Pd and Si on each other's sites in Pd2Si (Pnma) (charge: 0) was studied in r²SCAN, where its antisite pair formation energy (nearby sites) equals 2.75 eV. SrHgOSe (P6_3mc) was studied in r²SCAN, where its E_hull equals 88 meV atom⁻¹, its cohesive energy per atom equals 3.47 eV atom⁻¹, its ρ equals 6.78 g/cm³ and its formation energy with SOC equals -1.568 eV atom⁻¹. Within r2SCAN+U, the (010) CaCoSi2O6 pyroxene surface (outermost layer half a layer of O, subsurface Ca, from the bulk band edges) is found to have a surface ionization energy of 6.43 eV. Within HSE06, Sr4ZrTi3O12 (P4/mmm) is found to have a computed band gap of 3.31 eV. MgGaAlO4 (P4_122) (T = 300 K) was studied in r²SCAN, where its phonon thermal conductivity equals 39 W/mK, its lattice thermal conductivity without isotope scattering equals 40 W/mK, its lattice thermal conductivity κ_L for 100 nm grains equals 17 W/mK, its lattice thermal diffusivity (D_lat) equals 13 mm²/s, its isochoric volumetric heat capacity equals 2.96 MJ/(m³ K) and its mode-heat-capacity-weighted average anharmonic linewidth as a percentage of frequency equals 0.65. the (001) AgCd2AlO4 surface (I-42m) (outermost layer half a layer of Cd, subsurface 2 O, from the bulk band edges) was studied in HSE06, where its surface ionization energy equals 5.70 eV. K2NaCu2Cl6 (C2/m) was studied in r2SCAN+U+rVV10, where its copper site moment equals 0.30 μ_B. YPSe4 (P-1) was studied in r2SCAN+rVV10, where its EFG tensor eigenvalue V_zz for Y equals -3.55 ×10²¹ V/m², its yttrium electric field gradient (EFG) asymmetry parameter equals 0.68, its EFG tensor eigenvalue V_zz for P equals -1.56 ×10²¹ V/m² and its phosphorus electric field gradient (EFG) asymmetry parameter equals 0.42. Within r2SCAN+rVV10, amorphous SbTeSe (atomic ratio Sb:Te:Se = 36:39:25) (remark: a learned potential made the glass) is found to have a mass density of 5.61 g/cm³. HfNi4Al (F-43m) was studied in r²SCAN, where its Ni–Ni nearest-neighbor distance equals 2.36 angstrom, its d_NN(Hf–Ni) equals 2.78 angstrom and its d_NN(Ni–Al) equals 2.78 angstrom. Within r2SCAN+rVV10, a NiSb2 (110)/ZnSb2O6 (101) stack, coincidence cell 2 (remark: this method failed a lab check: work of separation) is found to have a work of separation of 1.13 J/m². Within r²SCAN, CaSnRuO6 (P-31c) is found to have a normalized volume derivative of the magnetic moment, (V/M)(dM/dV) of 0.02 and an incompressibility K of 91.1 GPa. Within r2SCAN+rVV10, Ag5SbTe4 (C2/m) is found to have a shear modulus G of 13.9 GPa, an E-modulus of 38.3 GPa, a ν of 0.38, a ρ of 7.62 g/cm³, an incompressibility K of 47.9 GPa and a universal anisotropy of 1.6. Within r2SCAN + SOC, Mn3Ni12Ge (P4/mmm) is found to have a spin magnetisation of 1.14 T. Zr4GeC3 (P6_3/mmc) was studied in r²SCAN, where its occupied C 2p band center relative to the Fermi level equals -3.15 eV. NaGaAs (C2/m) (under 1.5 GPa pressure) was studied in PBEsol, where its lowest zone-centre optic mode frequency (negative when imaginary) equals 78.43 cm^-1.